DFT results

## CFN (Imm2, No. 44)
rVV10 results
unit cell volume: 92.74 Å³
number of atoms in the cell: 6
volume per atom: 15.46 Å³

## Al5Fe2Ge3 (Amm2, No. 38)
DFT (r2SCAN) results
unit cell volume (160 atoms): 2642 Å³

## CoNi4 (I4/m, No. 87)
DFT-PBEsol results
unit cell volume (Z = 2): 103.8 Å³

## Cu2MgS2Se2Si (C2, No. 5)
PET-MAD-S 1.6 (machine-learned potential) results
unit cell volume: 323.0 Å³
number of formula units Z: 2
volume per atom: 20.19 Å³

## In3Ga5P5As3 (Pmm2)
DFT (r2SCAN) results
unit cell volume: 370.2 Å³
number of formula units Z: 1

## NbO4Tl (C2/c, No. 15)
DFT (r2SCAN) results
unit cell volume (24 atoms): 298.6 Å³

## Ni2O6ScTa (R3, No. 146)
PET-OMat-S (machine-learned potential) results
unit cell volume (hexagonal axes): 334.5 Å³
number of formula units Z: 3

## Al6CdGa3Hg3Ir8Pd3 (P4mm, No. 99)
DFT (r2SCAN) results
unit cell volume (48 atoms): 744.0 Å³

## CoNiS2 (P-4m2, No. 115)
SCAN+rVV10 results
unit cell volume: 64.80 Å³
number of atoms in the cell: 4
volume per atom: 16.20 Å³

## Be2Zn2STe3 (Pmm2)
hybrid DFT (HSE06) results
unit cell volume: 186.0 Å³
number of formula units Z: 1
volume per atom: 23.25 Å³

## In3Ir4Sn3 (P2/m, No. 10)
r2SCAN+rVV10 results
unit cell volume: 192.4 Å³
number of atoms in the cell: 10

## Pb4Sn2Se5Te (P3m1)
MACE-MPA-0 (machine-learned potential) results
unit cell volume: 362.1 Å³
number of formula units Z: 1